DFT results

## monolayer PtSTe stacked on monolayer PtTe<sub>2</sub>
r2SCAN+rVV10 with HSE06 band edges results
E<sub>c</sub>(top layer) - E<sub>c</sub>(bottom layer): 0.077 eV

## NiSb(0001) on top of cubic ZnS(111)B, coincidence cell 4
r2SCAN+rVV10 results
shortest interatomic distance across the interface: 2.17 angstrom
potential step due to the interface dipole: 0.651 eV

## C2N2Te4 in P21/c
PET-MAD-S 1.6+D3(BJ) (machine-learned potential) results
remark: without LO-TO splitting
highest-frequency Γ mode without LO–TO splitting: 2167 1/cm

## CaC<sub>4</sub>O<sub>4</sub> in I4/mcm
DFT-r2SCAN results
B<sub>0</sub>: 73 GPa

## CuScSnTe3 in Cmcm
r2SCAN+rVV10 results
formation energy: -0.67 eV atom⁻¹

## NbNiPd2 in Pmmn
DFT-r2SCAN results
DOS(E<sub>F</sub>): 0.55 per eV per atom

## Au(111)/LaScO<sub>3</sub>(100) interface
r2SCAN+rVV10 results
remark: this method failed a lab check: a work of adhesion's change between two substrates
interfacial work of separation: 0.930 J/m²
adhesion energy W<sub>ad</sub> (capped at twice the metal's surface energy): 0.932 J/m²
contact angle: 104 deg

## TlPb<sub>2</sub>InF<sub>8</sub> in P2/m
r2SCAN shifted to the HSE06 gap results
refractive index in the long-wavelength limit: 1.77
ε<sub>∞</sub>: 3.14
optical constant n at 589 nm: 1.81
optical birefringence (λ → ∞): 0.037
Δn(589 nm): 0.042
ν<sub>d</sub>: 31